Crystal, Space group, Method, Result
Ca2LaNi8Pt, R-3m, DFT (r2SCAN), local magnetic moment on Ca -0.04 μ_B; local magnetic moment on La -0.07 μ_B; local magnetic moment on Pt 0.04 μ_B
EuMgZnN2, P3m1, DFT (r2SCAN), local magnetic moment on Eu 6.68 μ_B
CoW2Cl10, Cc, r²SCAN+U+rVV10, local magnetic moment on Co -2.63 μ_B
K2LiZnF6, Fm-3m, DFT (r2SCAN), local magnetic moment on Zn 0.27 μ_B; local magnetic moment on F 0.12 μ_B
CuMnTe3, P-1, DFT (r2SCAN), local magnetic moment on Cu -0.07 μ_B; local magnetic moment on Mn 3.68 μ_B
Ce6MnSi2S14, P3, DFT (r2SCAN), local magnetic moment on Mn 4.29 μ_B
K4CeU3S8, R-3m, r²SCAN+rVV10, local magnetic moment on Ce 1.06 μ_B; local magnetic moment on U 2.56 μ_B
V3WMn4, Pmmm, DFT (r2SCAN), local magnetic moment on W -0.80 μ_B